First-principles data

Q: What does r²SCAN give for orthorhombic RbCdAlF6 (space group No. 74)?
A: The hole mass (along b) is 1.4 m_e.

Task: estimate the r2SCAN+rVV10 result for C13H15BrNO5Re (space group P-1).
Answer: nearest neighbours (H–O) 1.01 Å, nearest neighbours (H–C) 1.08 Å, nearest neighbours (C–O) 1.16 Å, nearest neighbours (N–C) 1.34 Å, nearest neighbours (Re–C) 1.88 Å and nearest neighbours (Re–Br) 2.65 Å